At the HSE06 level, AuCuPd₂ (R3̄m) shows a calculated band gap E_g of 0.00 eV. According to HSE06, LiMgCrF6 (P-31c) has a calculated band gap E_g of 5.97 eV. According to r²SCAN+rVV10, ZrBaSe₂S (Pnma) has a calculated band gap E_g of 0.70 eV. In the lab, In0.25Ga0.75As (alloy, F-43m) shows a band gap of 1.18 eV (film, strained on GaAs, optical measurement). According to HSE06, famatinite Ga₃InAs₄ has a calculated band gap E_g of 1.08 eV.